Calculated properties

crystal & space group & system & measured & method & remark & result \\
\hline
Au2WS4 & I-42m & - & - & DFT-HSE06 & - & theoretical smallest direct gap 1.913 eV \\
ordered Hg0.75Zn0.25S & Amm2 & at 2 GPa & - & DFT-r2SCAN & - & theoretical smallest direct gap 0.323 eV \\
BaPbLu4O8 & Amm2 & +1.5% biaxial strain in the (001) plane & - & DFT-HSE06 & - & theoretical smallest direct gap 4.194 eV \\
Mg6GeO8 & Fm-3m & -4.5% biaxial strain in the (001) plane & - & DFT-HSE06 & - & theoretical smallest direct gap 6.510 eV \\
GeIBr2 & C2/m & - & - & DD-r²SCANH & - & theoretical smallest direct gap 4.606 eV \\
Hf2Ti2SnS10 & C2/m & - & - & HSE06+D3(BJ) & - & theoretical smallest direct gap 1.516 eV \\
Hf3SiO8 & I-42m & - & - & DFT-r2SCAN & - & theoretical smallest direct gap 5.334 eV \\
ordered Al0.125In0.375Ga0.5As0.75Sb0.25 & Pm & - & - & DFT-HSE06 & - & theoretical smallest direct gap 0.278 eV \\
Cs6OTe2 & P-3m1 & at 0.5 GPa & - & DFT-HSE06 & - & theoretical smallest direct gap 2.744 eV; median energy of the optical transitions 5.987 eV \\
C12H14N4O6Zn & P-1 & at 0.5 GPa & - & HSE06+D3(BJ) & - & theoretical smallest direct gap 4.151 eV \\
chalcopyrite CdSnP2 & I-42d & - & band gap 1.16 eV (chalcopyrite) & DFT-HSE06 & - & theoretical smallest direct gap 1.178 eV \\
AgGaSe2O8 & C2/m & on the lattice of AgAlSe2O8 & - & DFT-PBEsol & - & theoretical smallest direct gap 0.968 eV \\
Na2SnTeO6 & R3 & -2% uniaxial strain along [0001] & - & DD-RSH-CAM & - & theoretical smallest direct gap 6.609 eV \\
C6H11NO5 & P1 & at 4 GPa & - & rVV10 & - & theoretical smallest direct gap 4.623 eV \\
ZnGaAlSe4 & I-4 & on the lattice of ZnGaAlS4 & - & DFT (LDA) & - & theoretical smallest direct gap 2.194 eV \\
Zn6S5Te & Cm & +1% uniaxial strain along [010] & - & DD-RSH-CAM & - & theoretical smallest direct gap 2.315 eV \\
BaTa2As2O11 & R-3m & +1.2% biaxial strain in the (11-20) plane & - & GW (G0W0 from HSE06) & - & theoretical smallest direct gap 5.231 eV \\
LaInF4 & C2/c & - & - & DFT-r2SCAN & - & theoretical smallest direct gap 3.210 eV \\
ordered GaTe0.625Se0.375 & Pm & Pm order with 36% unlike pairs & - & PBEsol+D3(BJ) & - & theoretical smallest direct gap 0.546 eV \\
MgAl2SnO6 & P-3m1 & - & - & DD-RSH-CAM+SOC & - & theoretical smallest direct gap 3.221 eV \\
LuGaB2O6 & R-3 & - & - & DFT-PBEsol & - & theoretical smallest direct gap 5.011 eV \\
ordered HfPtS1.5Se2.5 & P3m1 & +2% uniaxial strain along [1-100], other dimensions held & - & HSE06+D3 & - & theoretical smallest direct gap 1.599 eV; energy relative to the unstrained cell 4.010 meV/atom; uniaxial stress, positive in tension 2.904 GPa \\
BeZn4SeTe4 & Imm2 & - & - & DFT-HSE06 & - & theoretical smallest direct gap 2.360 eV \\
KMgCuS2 & P2/c & - & - & DD-PBE0 & - & theoretical smallest direct gap 4.175 eV \\
As2S3 (arsenic(III) sulfide) & C2/m & on the lattice of As2Se3 & unstrained As2S3 (phase not stated): smallest direct gap 2.9 eV (single crystal, optical absorption and reflectivity) & DFT (LDA) & - & theoretical smallest direct gap 0.590 eV \\
ordered Hf0.75Ti0.25O2 & C2/m & -2.4% biaxial strain in the (001) plane, other dimensions held & - & DFT-HSE06 & - & theoretical smallest direct gap 4.467 eV \\
ordered PbGeSe0.5S0.5Te & Pm & - & - & N12 & doubtful: the cells may differ in a second way, such as a distortion that only some of them made, so their differences needn't come from the stated change & theoretical smallest direct gap 1.037 eV \\
GaPOS3 & P1 & -2.4% uniaxial strain along [001] & - & evGW@r²SCAN & - & theoretical smallest direct gap 5.445 eV \\
Ba6MoWO12 & R-3 & - & - & DFT-PBEsol & - & theoretical smallest direct gap 2.652 eV \\
alpha-strontium metasilicate & - & +2.4% uniaxial strain along [010], other dimensions held & - & B3PW91 & - & theoretical smallest direct gap 6.727 eV \\
NaBa4B3N6 & Im-3m & - & - & DFT-HSE06 & - & theoretical smallest direct gap 3.679 eV \\
Ti2Rh2AsP & P-4m2 & - & - & DFT-HSE06 & - & theoretical smallest direct gap 1.637 eV \\